trirutile-type magnesium bismuthate; r2SCAN; specific heat (300 K) 0.328 J g⁻¹ K⁻¹
CaSc2O4 (space group Pnma); r2SCAN; specific heat (300 K) 0.720 J g⁻¹ K⁻¹
orthorhombic chromium vanadate; r2SCAN+U; specific heat (300 K) 0.634 J g⁻¹ K⁻¹
ordered Hg₀.₂₅Zn₀.₇₅O (space group Pmn2₁, no. 31); r2SCAN; specific heat (300 K) 0.360 J g⁻¹ K⁻¹
Mg3CdTe4 (space group P-43m); r2SCAN+rVV10; specific heat (300 K) 0.273 J g⁻¹ K⁻¹
β-silicon triboride; r2SCAN; specific heat (300 K) 0.881 J g⁻¹ K⁻¹